Computed values

## Br₄CaGeLa₂ [P-3m1]
r2SCAN+rVV10 results
net magnetic moment μ: 0.0 μ_B/atom

## GaNi₉ [P-1]
GGA-PBE results
net magnetic moment μ: 0.4 μ_B/atom

## HHf₂NbS₆ [Cm]
r2SCAN+D4 results
net magnetic moment μ: 0.0 μ_B/atom

## AsCl5 [Pmmn]
r2SCANh results
net magnetic moment μ: 0.0 μ_B/atom

## NaCaBi [P4/nmm]
HSE results
net magnetic moment μ: 0.0 μ_B/atom

## LiScTe₂ [P3m1]
r2SCAN+rVV10 results
net magnetic moment μ: 0.0 μ_B/atom

## F₆PtSrXe₂ [Fm-3m]
r²SCAN results
net magnetic moment μ: 0.0 μ_B/atom

## Hg2UO4 [P2/m]
r2SCAN+D4 results
net magnetic moment μ: 0.0 μ_B/atom

## CuInO₄Si [I-4]
r²SCAN results
net magnetic moment μ: 0.0 μ_B/atom

## O₂Te [P2₁/c]
rev-vdW-DF2 results
net magnetic moment μ: 0.0 μ_B/atom

## CsMn₃S₄ [P2]
r²SCAN results
net magnetic moment μ: 0.5 μ_B/atom

## Ca₂CuGe₄Ru₃ [P-4m2]
r²SCAN results
net magnetic moment μ: 0.0 μ_B/atom

## CoNiAl6 [Pmc21]
r²SCAN results
net magnetic moment μ: 0.0 μ_B/atom

## BDyGeO₅ [P3₁]
GGA-PBEsol results
remark: 4f moments left out
net magnetic moment μ: 0.0 μ_B/atom

## Br₉Na₃Sb₂ [C2]
r2SCAN+rVV10 results
net magnetic moment μ: 0.0 μ_B/atom

## CaI₃Tl [C2/m]
r²SCAN results
net magnetic moment μ: 0.0 μ_B/atom

## Ba₂HgO₃ [Immm]
r2SCAN+rVV10 results
net magnetic moment μ: 0.0 μ_B/atom

## BaCoS₂ [Pmmn]
r²SCAN results
net magnetic moment μ: 0.0 μ_B/atom

## TiAgCuW [P4mm]
r²SCAN results
remark: doubtful
net magnetic moment μ: 0.2 μ_B/atom

## In₂Ni₃Pb [P6/mmm]
r²SCAN results
net magnetic moment μ: 0.0 μ_B/atom

## H₆LiNi₂Zr [P4/mmm]
GGA-PBEsol results
net magnetic moment μ: 0.0 μ_B/atom

## Cs2CaSnH6 [Amm2]
r²SCAN results
net magnetic moment μ: 0.0 μ_B/atom

## Cu₂IrPt₄Rh₂ [I4mm]
GGA-PBEsol results
remark: the magnetic order is undecided
net magnetic moment μ: 0.0 μ_B/atom

## Ag2SnTe3 [Imm2]
r²SCAN results
net magnetic moment μ: 0.0 μ_B/atom